Within r²SCAN+rVV10, PdCoCs₂F₆ [Fm3̄m] is found to have a D_calc of 5.83 g/cc, a formation energy ΔE_cp relative to the most competing phases of 7 meV/atom and an atomization energy per atom of 4.03 eV atom⁻¹.
Within r2SCAN, CeTaO4 [Cmc21] is found to have a D_calc of 7.86 g/cc, a formation energy ΔE_cp relative to the most competing phases of 12 meV/atom and an atomization energy per atom of 7.36 eV atom⁻¹.